{"compound": "HfZrSi2", "space_group": "P4/mmm", "method": "vdW-DF-C09", "conventional cell volume [Å³]": 76.13, "number of formula units Z": 1}
{"compound": "trigonal TiZr2PbBa2O9", "space_group": "P3m1", "method": "PBE", "volume of the unit cell [Å³]": 214.4, "number of atoms in the cell": 15, "volume per atom [Å³]": 14.29}
{"compound": "tetragonal VBO4", "space_group": "I-4", "method": "r2SCAN", "unit cell volume [Å³]": 167.9, "number of formula units Z": 2}
{"compound": "Fe3Al2B2", "space_group": "Cmmm", "method": "SevenNet-0 (machine-learned potential)", "cell volume (14 atoms) [Å³]": 136.5, "volume per atom [Å³]": 9.752}
{"compound": "tetragonal CoP (cobalt monophosphide)", "space_group": "I41md", "method": "CHGNet 0.3.0 (machine-learned potential)", "remark": "doubtful: it relaxed to a cell whose proportions differ from the given one's by over 8%", "unit-cell volume (Z = 4) [Å³]": 93.11, "volume per atom [Å³]": 11.64}
{"compound": "tetragonal Au2ZnSiS4", "space_group": "I-4", "method": "r2SCAN", "volume of the unit cell (16 atoms) [Å³]": 326.2}
{"compound": "hexagonal GaBe3", "space_group": "P-6m2", "method": "PBEsol", "volume of the conventional unit cell (Z = 1) [Å³]": 43.86}
{"compound": "cubic AlRuCrHf", "space_group": "F-43m", "method": "SevenNet-0 (machine-learned potential)", "volume of the conventional unit cell [Å³]": 241.0, "number of formula units Z": 4}
{"compound": "Cs3NaTe4", "space_group": "Immm", "method": "PET-OMAD-S (machine-learned potential)", "volume of the conventional unit cell [Å³]": 741.9, "number of atoms in the cell": 16}
{"compound": "orthorhombic ZnHgCdTe3", "space_group": "Imm2", "method": "Stillinger-Weber (force field)", "unit cell volume [Å³]": 382.8, "number of formula units Z": 2, "volume per atom [Å³]": 31.90}
{"compound": "orthorhombic Al2Fe7Ti2Si", "space_group": "Immm", "method": "r2SCAN", "unit-cell volume (24 atoms) [Å³]": 278.9, "volume per atom [Å³]": 11.62}
{"compound": "V-phase AlSc2Si2", "method": "r2SCAN", "volume of the unit cell [Å³]": 173.1, "number of atoms in the cell": 10}
{"compound": "orthorhombic CdCa2P2", "space_group": "Cmc21", "method": "HSE06", "unit-cell volume [Å³]": 477.2, "number of formula units Z": 4}
{"compound": "alpha-Sn", "space_group": "Fd-3m", "method": "GFN1-xTB (tight binding)", "unit cell volume (8 atoms) [Å³]": 275.3, "volume per atom [Å³]": 34.41}
{"compound": "monoclinic CdAg2GeSe2Te2", "space_group": "C2", "method": "BLYP", "unit cell volume (16 atoms) [Å³]": 519.1}
{"compound": "Ca2ScPt4Al3", "space_group": "P-4m2", "method": "r2SCAN", "conventional cell volume [Å³]": 194.5, "number of formula units Z": 1}
{"compound": "trigonal S (sulfur)", "space_group": "P3221", "method": "optB86b-vdW", "unit-cell volume [Å³]": 212.0, "number of atoms in the cell": 9}
{"compound": "orthorhombic RuLuSi", "space_group": "Pnma", "method": "PBE", "unit cell volume [Å³]": 207.4, "number of formula units Z": 4, "volume per atom [Å³]": 17.28}
{"compound": "tetragonal NiPd2Mn", "space_group": "P4/mmm", "method": "r²SCAN+rVV10", "remark": "not the ground state", "conventional cell volume (4 atoms) [Å³]": 55.15}
{"compound": "tetragonal Cs2SbICl5", "space_group": "P4/mmm", "method": "HSEsol", "unit cell volume [Å³]": 614.9, "number of atoms in the cell": 18}
{"compound": "Sc6WO12", "space_group": "R-3", "method": "r2SCAN", "volume of the conventional unit cell (hexagonal axes, Z = 3) [Å³]": 837.9}
{"compound": "wurtzite aluminum arsenide", "space_group": "P63mc", "method": "CHGNet 0.3.0 (machine-learned potential)", "cell volume V (Z = 2) [Å³]": 94.19}
{"compound": "tetragonal InZnLa4", "space_group": "P4/mmm", "method": "optB88-vdW", "unit cell volume [Å³]": 187.1, "number of formula units Z": 1, "volume per atom [Å³]": 31.18}
{"compound": "orthorhombic Ir10WV", "space_group": "Imm2", "method": "PET-OMat-S (machine-learned potential)", "cell volume [Å³]": 347.2, "number of formula units Z": 2}
{"compound": "monoclinic ZrTh3Li8Te12", "space_group": "C2", "method": "r2SCAN", "unit cell volume (Z = 2) [Å³]": 1398, "volume per atom [Å³]": 29.12}
{"compound": "tetragonal TiZr2HfO8", "space_group": "P-4m2", "method": "PBEsol", "volume of the unit cell [Å³]": 128.1, "number of atoms in the cell": 12}
{"compound": "Ni12Zn9Sn2Ge", "space_group": "P-3m1", "method": "r2SCAN", "unit cell volume (24 atoms) [Å³]": 294.2}
{"compound": "Au", "space_group": "Fm-3m", "method": "r²SCAN+rVV10", "unit cell volume [Å³]": 69.43, "number of atoms in the cell": 4}
{"compound": "wurtzite cadmium selenide", "method": "PBEsol", "unit cell volume [Å³]": 112.2, "number of atoms in the cell": 4}
{"compound": "Ca5Ni2Ag", "space_group": "I4/mcm", "method": "PBE", "cell volume V (Z = 4) [Å³]": 848.3}
{"compound": "orthorhombic B3InSb3As", "space_group": "Pmm2", "method": "MACE-MPA-0 (machine-learned potential)", "remark": "doubtful: it relaxed to a cell whose proportions differ from the given one's by over 8%", "unit cell volume [Å³]": 165.6, "number of atoms in the cell": 8}
{"compound": "cubic Cd3MgS4", "space_group": "P-43m", "method": "PBE", "volume of the conventional unit cell [Å³]": 202.3, "number of atoms in the cell": 8}